| Compound | Symmetry | System | Theory | Ratio of the best axis's peak power factor with holes at 600 K by AMSET to the worst axis's at that doping | Peak figure of merit with holes at 600 K for an assumed lattice | Holes' deformation potential [eV] | Electronic permittivity, as AMSET was given it |
|---|---|---|---|---|---|---|---|
| SnMgCu2Te4 | I-42m, No. 121 | temperature: 600, carriers: holes, doping: 19 | r2SCAN | 1.0 | 0.95 | 1.6 | 11.8 |